Calculated properties

| crystal | symmetry | method | gain of a spin spiral over the lowest collinear order [meV per magnetic atom] | angle from collinear of the spiral's nearest spins that turn [°] |
|---|---|---|---|---|
| orthorhombic LiAgFeNbO5 | Pca21 | DFT (r2SCAN) | 9.1 | 89 |